Pd$_{5}$PtCu$_{2}$ (Pbam) | r2SCAN | real part of the dielectric constant at a wavelength of 633 nm: -15 | imaginary part of the dielectric function at 633 nm: 19
HgIn$_{2}$S$_{4}$ (I$\bar{4}$) | r2SCAN+rVV10 | enthalpy of formation: -0.60 eV/atom
Fe2C (P-31m) | r2SCAN | real part of the dielectric constant at a wavelength of 633 nm: 2.1 | imaginary part of the dielectric function at 633 nm: 22
Na$_{4}$InPu$_{3}$S$_{8}$ (R$\bar{3}$m) | HSE06 | theoretical E$_{g}$: 1.10 eV
Y2Au3GaAl4 (P-4m2) | r2SCAN | ħω_p (intraband, unscreened): 5.19 eV | unscreened plasma energy (minimum over polarisation directions): 4.01 eV | lowest volume plasmon energy E$_{p}$: 14.20 eV | quasi-static Q$_{LSPR}$ (−ε$_{1}$/ε$_{2}$) at 633 nm: 0.05 | solar absorptivity of the opaque material: 40 % | daylight transmittance of a 10 nm film: 27 %
Ag5(PO4)Se (P4/nmm) | BSE on r2SCAN | X-ray linear dichroism (XLD) at the oxygen K edge: 0.26 Mb | energy of the first O K-edge peak below the conduction band minimum (BSE): -2.6 eV
CaLa$_{2}$ZnN (P4/mmm) | r2SCAN+rVV10 | ⟨ε$_{2}$^inter⟩ (800–2500 nm): 18
Na$_{2}$SrMgBi$_{2}$ (Pmc2$_{1}$) | r2SCAN+rVV10 | electron band mass: 0.07 m_0